According to vdW-DF3-opt1, hcp Ir (P63/mmc) (remark: without LO-TO splitting) has a maximum zone-center phonon frequency (no LO-TO splitting) of 203 cm⁻¹.

At the r2SCAN+rVV10, from the Fermi surface level, monoclinic TiWO4 (P21/c, No. 14) shows a mean plasma energy ħω_p of 1.41 eV.

According to r2SCAN+rVV10, non-crystalline Al2O3–P2O5–Na2O (62 mol% Al2O3, 25 mol% P2O5, 13 mol% Na2O) (remark: a learned potential made the glass; this method failed its lab check; its conductivities tend to be low) has a k_AF (T = 100 K) of 0.451 W/mK, a k_AF (T = 150 K) of 0.642 W/mK, a k_AF (T = 200 K) of 0.779 W/mK, a k_AF (T = 250 K) of 0.878 W/mK, a k_AF (T = 400 K) of 1.04 W/mK and a k_AF (T = 500 K) of 1.10 W/mK.

According to r2SCAN+SOC, positive charge carriers (holes) in hexagonal ScAuGe (P63mc, No. 186) (remark: The undoped crystal's own electrons and holes change the coefficient by 10 μV/K or more up to 10²⁰ per cm³ at 300 K, up to 10²⁰ at 600 K and up to 10²⁰ at 900 K, and the second set's often at heavier doping and lower temperature too. Those values, of which some even have their sign reversed, hang on the overlap, and on giving electrons and holes the same relaxation time. r2SCAN can close a real gap. HSE06 gives these bands no gap) has a thermoelectric power (TEP) at 300 K with doping of 1e+18 per cubic centimetre of -6 μV/K, a thermoelectric power (TEP) at 300 K with doping of 1e+19 per cubic centimetre of -5 μV/K, a thermoelectric power (TEP) at 300 K with doping of 1e+20 per cubic centimetre of 4 μV/K and a thermoelectric power (TEP) at 300 K with doping of 1e+21 per cubic centimetre of 13 μV/K.

At the r²SCAN level, monoclinic Cs3RbCd2Ge2 (Pm, No. 6) shows a hull distance of 3 meV/atom, a cohesive energy of the solid of 1.79 eV per atom and a volumetric mass density of 4.36 g/cm^3.

At the r²SCAN level, monoclinic BaPbBe2F8 (C2/m, No. 12) shows an average electron effective mass of 2.10 m0.

At the r²SCAN level, tetragonal TbThPd (P42/mcm, No. 132) shows a formation enthalpy of -0.54 eV per atom.

At the MS-B86bl level, tetragonal CdPbSeTe (P4/nmm, No. 129) (at 4 GPa) shows a cell volume per atom of 27.3 Å^3/atom.

At the r²SCAN level, AgNO3 (R-3c) shows an average electron effective mass of 2.50 m0.

According to r²SCAN, Lu4Hf3O12 (P-1) has an orientationally averaged static dielectric constant ε(0) of 18.5, an average polar phonon energy of 69 meV and a ⟨ħω_ph⟩ of 41 meV.

According to HSE, cubic FeGaSi (F-43m, No. 216) (remark: doubtful: a missing or small moment may come from starting with too little spin, or none) has a cell volume per atom of 13.6 Å^3/atom.

According to r2SCAN+U, a neutral zinc vacancy in triclinic ZnFeSn2O6 (P1, No. 1) (Zn-rich growth conditions) has a formation energy E_f of 2.63 eV.

At the r2SCAN+rVV10 level, tetragonal CsGdTe4 (P4/nbm, No. 125) shows an average second-order on-site IFC of Cs atoms of 26 N/m, an average second-order on-site IFC of Gd atoms of 101 N/m and an average second-order on-site IFC of Te atoms of 81 N/m.

According to r²SCAN, MgGaAlS4 (Imma) has a m_e* (DOS) of 0.20 m0, a CB effective density of states at 300 K of 2.2e+18 cm^-3, a splitting between the lowest and second-lowest conduction bands of 0.43 eV, a m_h* of 0.71 m0, a valence band DOS mass of 2.0 m0 and a VB effective density of states at 300 K of 6.9e+19 cm^-3.

According to r²SCAN, tetragonal Sc12AgAl3 (P4/mmm, No. 123) has a net magnetic moment μ of 0.42 μB/atom.

At the r2SCAN+rVV10 level, monoclinic C11H12O2S2 (P21, No. 4) shows a bulk modulus B_0 of 11 GPa.

At the r2SCAN+rVV10 level, the interface between V(110) and Zr-terminated Zr2SnC(0001) shows a work of separation of 4.29 J/m², a metal–substrate work of adhesion W_a (not exceeding 2σ_metal) of 4.29 J/m², a contact angle θ of 62 degrees and an interfacial separation of 2.60 angstrom.

According to r²SCAN, monoclinic SbAs3O6 (Pc, No. 7) has a bulk modulus B_0 of 14 GPa.

According to r²SCAN, the 155Gd Mössbauer spectrum of RbGdW2O8 (C2/c) has a δ(Gd) relative to the SmPd3 source of 0.57 mm/s, a quadrupole coupling eQV_zz at the Gd site of 5.43 mm/s, an electric field gradient (EFG) V_zz at gadolinium nuclei of 12.3 ×10²¹ V/m² and an asymmetry parameter of the electric field gradient at Gd of 0.48.

Measurements on unstrained SnO2 (P42/mnm) find a density of 6.99 g/cm³. Measurements on unstrained SnO2 (tetragonal, P42/mnm) find a = 4.737, c = 3.185 Å. According to r²SCAN, tetragonal rutile tin(IV) oxide (ε_biax = +1.2% in the (110) plane) has an a of 4.778 angstrom, a length of lattice vector c of 3.239 angstrom, a volumetric mass density of 6.770 g/cm^3, a mean NN distance of 2.069 angstrom, a shortest center-to-vertex distance in the Sn coordination polyhedron of 2.055 angstrom and a maximum distance from Sn to its first-shell neighbors of 2.089 angstrom.

According to r²SCAN, monoclinic CaMg3Al2 (C2/m, No. 12) has an ε_2^inter(3 eV) of 9.1 and an ε_2^inter(5 eV) of 2.4.

According to PET-OMat-S (machine-learned potential), rhombohedral FeCo5Te6 (R-3, No. 148) has a bulk modulus B_0 of 95 GPa.

According to MACE-MPA-0 (machine-learned potential), orthorhombic Sc2Zn5In (Amm2, No. 38) has a shear modulus (VRH average) of 22.37 GPa, a VRH Young's modulus of 60.16 GPa, a VRH Poisson's ratio of 0.344, a polycrystalline longitudinal sound velocity of 3.882 km/s, an aggregate shear-wave velocity V_S of 1.890 km/s and a Θ_D (elastic) of 243.0 K.

At the r2SCAN+rVV10 level, a TaN(11-20) [P-6m2]/hexagonal NiSb(10-10) stack shows a work of separation of 2.69 J/m², a shortest nearest-neighbor distance across the interface of 2.07 angstrom and a contact potential difference Φ(film) − Φ(substrate) of -0.16 eV.

According to r2SCAN+rVV10, tetragonal ThP2S6 (P42/m, No. 84) has a shear modulus μ of 11.6 GPa, a Young's modulus (Y) of 30.0 GPa, a Poisson's coefficient ν of 0.29, a volumetric mass density of 3.43 g/cm^3, a bulk modulus −V(∂P/∂V) of 20.9 GPa and an A^U of 3.1.

At the r2SCAN+rVV10 and r2SCAN level, orthorhombic InAsSe3 (Cmc21, No. 36) shows a frequency of the most intense Raman mode of 102 cm⁻¹, a % of total integrated Raman intensity in the dominant peak of 19, a scattering efficiency of the strongest Raman line of 16000 ×10⁻⁹ per cm per sr, a Raman efficiency (total) of 87000 ×10⁻⁹ per cm per sr and an average high-frequency dielectric constant ε_∞ of 11.97.

At the r²SCAN level, MgIn2SnO6 (R3) shows a shear modulus μ of 77 GPa and a Young's modulus (Y) of 200 GPa.

According to r²SCAN, triclinic Ni2PtSe4 (P-1, No. 2) has an ε_2^inter(0.5 eV) of 41, an ε_2^inter(0.75 eV) of 38, an ε_2^inter(1 eV) of 31, an ε_2^inter(1.25 eV) of 25, an ε_2^inter(1.5 eV) of 22 and an ε_2^inter(2 eV) of 17.

At the r²SCAN level, monoclinic Ti4Ni3Pd2 (C2/m, No. 12) shows a ρλ along the worst axis of 24.7 ×10⁻¹⁶ Ω m² and a spin polarization of the current of 10 %.

According to r2SCAN+U, sigma-dinickel diphosphate (at T = 300 K) has an a-axis lattice thermal conductivity of 3.8 W/mK, a κ_lat (b axis) of 3.5 W/mK and a lattice thermal conductivity along the c axis of 3.2 W/mK.

At the r²SCAN level, trigonal BaCaCu2As2 (P-3m1, No. 164) shows an optical reflectivity R at 450 nm of 43 %, an optical reflectivity R at 550 nm of 42 %, an optical reflectivity R at 633 nm of 45 % and an optical reflectivity R at 650 nm of 44 %.

According to r²SCAN, monoclinic Ag2As3 (C2/m, No. 12) has a cell volume per atom of 23.0 Å^3/atom.